Computed values

monoclinic TiSiO<sub>4</sub> in P2
functional: MACE-MPA-0+D3(BJ) (machine-learned potential)
conventional cell volume (Z = 3): 300.7 Å³

WMoCAl in P3m1
functional: DFT-LDA
unit cell volume (Z = 1): 50.61 Å³
volume per atom: 12.65 Å³

triclinic In<sub>4</sub>N<sub>2</sub>PAs in P1
functional: PET-MAD-S 1.6 (machine-learned potential)
unit-cell volume (Z = 1): 166.9 Å³

tetragonal NaAgAl<sub>2</sub>S<sub>4</sub> in I-4
functional: MACE-MPA-0+D3(BJ) (machine-learned potential)
volume of the unit cell: 343.4 Å³
number of formula units Z: 2